Calculated properties

Y3SbO7 (P-1); r2SCAN meta-GGA; heat capacity Cv at 50 K: 28 J/(mol K); heat capacity Cv at 100 K: 86 J/(mol K); heat capacity Cv at 200 K: 169 J/(mol K); heat capacity Cv at 298 K: 213 J/(mol K); heat capacity Cv at 600 K: 255 J/(mol K); heat capacity Cv at 1000 K: 267 J/(mol K)
CrBr2 (C2/m); r²SCAN+U+rVV10; heat capacity Cv at 50 K: 32.7 J/(mol K); heat capacity Cv at 100 K: 54.6 J/(mol K); heat capacity Cv at 200 K: 68.1 J/(mol K); heat capacity Cv at 298 K: 71.7 J/(mol K); heat capacity Cv at 600 K: 74.1 J/(mol K); heat capacity Cv at 1000 K: 74.4 J/(mol K)
double perovskite Ca2InNbO6; r2SCAN meta-GGA; heat capacity Cv at 50 K: 27 J/(mol K); heat capacity Cv at 100 K: 84 J/(mol K); heat capacity Cv at 200 K: 161 J/(mol K); heat capacity Cv at 298 K: 198 J/(mol K); heat capacity Cv at 600 K: 234 J/(mol K); heat capacity Cv at 1000 K: 244 J/(mol K)
SrCu4Sn2 (I4/mcm); r2SCAN meta-GGA; heat capacity Cv at 50 K: 72.1 J/(mol K); heat capacity Cv at 100 K: 131.6 J/(mol K); heat capacity Cv at 200 K: 161.7 J/(mol K); heat capacity Cv at 298 K: 168.7 J/(mol K); heat capacity Cv at 600 K: 172.9 J/(mol K); heat capacity Cv at 1000 K: 174.3 J/(mol K)
Ba4SeS3 (P2/m); r²SCAN+rVV10; heat capacity Cv at 50 K: 84.8 J/(mol K); heat capacity Cv at 100 K: 150.4 J/(mol K); heat capacity Cv at 200 K: 184.8 J/(mol K); heat capacity Cv at 298 K: 192.8 J/(mol K); heat capacity Cv at 600 K: 197.6 J/(mol K); heat capacity Cv at 1000 K: 199.2 J/(mol K)
BaBi2O4 (C2/m); r²SCAN+rVV10; heat capacity Cv at 50 K: 49.0 J/(mol K); heat capacity Cv at 100 K: 88.2 J/(mol K); heat capacity Cv at 200 K: 129.5 J/(mol K); heat capacity Cv at 298 K: 149.1 J/(mol K); heat capacity Cv at 600 K: 167.3 J/(mol K); heat capacity Cv at 1000 K: 171.5 J/(mol K)
Sr2Bi2O2Te3 (C2/m); r²SCAN+rVV10; heat capacity Cv at 50 K: 103.5 J/(mol K); heat capacity Cv at 100 K: 158.4 J/(mol K); heat capacity Cv at 200 K: 196.2 J/(mol K); heat capacity Cv at 298 K: 209.7 J/(mol K); heat capacity Cv at 600 K: 220.5 J/(mol K); heat capacity Cv at 1000 K: 223.2 J/(mol K)
SrRuIrO6 (P312); r2SCAN meta-GGA; heat capacity Cv at 50 K: 32.4 J/(mol K); heat capacity Cv at 100 K: 72.0 J/(mol K); heat capacity Cv at 200 K: 135.0 J/(mol K); heat capacity Cv at 298 K: 171.0 J/(mol K); heat capacity Cv at 600 K: 207.9 J/(mol K); heat capacity Cv at 1000 K: 218.7 J/(mol K)
Cu4ZrTe4 (I-42m); r²SCAN+rVV10; heat capacity Cv at 50 K: 93.6 J/(mol K); heat capacity Cv at 100 K: 167.4 J/(mol K); heat capacity Cv at 200 K: 207.0 J/(mol K); heat capacity Cv at 298 K: 216.0 J/(mol K); heat capacity Cv at 600 K: 222.3 J/(mol K); heat capacity Cv at 1000 K: 224.1 J/(mol K)
Ba3V2O8 (R-3m); r2SCAN meta-GGA; heat capacity Cv at 50 K: 74 J/(mol K); heat capacity Cv at 100 K: 146 J/(mol K); heat capacity Cv at 200 K: 217 J/(mol K); heat capacity Cv at 298 K: 254 J/(mol K); heat capacity Cv at 600 K: 299 J/(mol K); heat capacity Cv at 1000 K: 315 J/(mol K)
KVOF3 (Pnma); r²SCAN+U; heat capacity Cv at 50 K: 28.2 J/(mol K); heat capacity Cv at 100 K: 66.0 J/(mol K); heat capacity Cv at 200 K: 106.2 J/(mol K); heat capacity Cv at 298 K: 123.0 J/(mol K); heat capacity Cv at 600 K: 141.0 J/(mol K); heat capacity Cv at 1000 K: 146.4 J/(mol K)
TaCo3 (R-3m); r2SCAN meta-GGA; heat capacity Cv at 50 K: 19.6 J/(mol K); heat capacity Cv at 100 K: 55.2 J/(mol K); heat capacity Cv at 200 K: 84.4 J/(mol K); heat capacity Cv at 298 K: 92.4 J/(mol K); heat capacity Cv at 600 K: 98.0 J/(mol K); heat capacity Cv at 1000 K: 99.2 J/(mol K)
Sr3TaP3O (Pnma); r²SCAN+rVV10; heat capacity Cv at 50 K: 55.2 J/(mol K); heat capacity Cv at 100 K: 112.8 J/(mol K); heat capacity Cv at 200 K: 160.8 J/(mol K); heat capacity Cv at 298 K: 178.4 J/(mol K); heat capacity Cv at 600 K: 193.6 J/(mol K); heat capacity Cv at 1000 K: 197.6 J/(mol K)
LaCo2B2 (I4/mmm); r2SCAN meta-GGA; heat capacity Cv at 50 K: 18.0 J/(mol K); heat capacity Cv at 100 K: 44.5 J/(mol K); heat capacity Cv at 200 K: 79.0 J/(mol K); heat capacity Cv at 298 K: 97.5 J/(mol K); heat capacity Cv at 600 K: 116.5 J/(mol K); heat capacity Cv at 1000 K: 121.5 J/(mol K)
NiSeO4·H2O (C2/c); r²SCAN+U; heat capacity Cv at 50 K: 20.7 J/(mol K); heat capacity Cv at 100 K: 56.7 J/(mol K); heat capacity Cv at 200 K: 107.1 J/(mol K); heat capacity Cv at 298 K: 136.8 J/(mol K); heat capacity Cv at 600 K: 179.1 J/(mol K); heat capacity Cv at 1000 K: 198.9 J/(mol K)
Co2TeO6 (P42/mnm); r²SCAN+U; heat capacity Cv at 50 K: 9.0 J/(mol K); heat capacity Cv at 100 K: 43.2 J/(mol K); heat capacity Cv at 200 K: 108.9 J/(mol K); heat capacity Cv at 298 K: 150.3 J/(mol K); heat capacity Cv at 600 K: 199.8 J/(mol K); heat capacity Cv at 1000 K: 215.1 J/(mol K)